Simulation summary

Compound & Symmetry & System & Method & Result \\
\hline
intermetallic ScAgIn$_{2}$ & Fm$\bar{3}$m & - & DFT-PBEsol & formation energy -0.24 eV per atom \\
Na3WO4Cl & P4/nmm & on the r2SCAN structure & DFT-HSE06 & computed band gap 6.26 eV \\
HfPd$_{6}$Sb (hafnium palladium antimonide) & P4/mmm & - & DFT-r2SCAN & resistivity times mean free path along worst axis 28.1 ×10⁻¹⁶ Ω m² \\
intermetallic Th$_{3}$Ni$_{5}$ & P$\bar{6}$2m & - & DFT-r2SCAN & formation energy -0.41 eV per atom \\